Computed values

| Formula | Space group | Functional | Softest optical mode frequency at q = 0 (negative if unstable) [cm^-1] |
|---|---|---|---|
| Pt3Te2 | R32, #155 | PET-OMat-S (machine-learned potential) | 82.76 |